Within r2SCAN meta-GGA, intermetallic RuCu3Al4 [No. 123] is found to have a unit cell volume (8 atoms) of 103.8 Å³.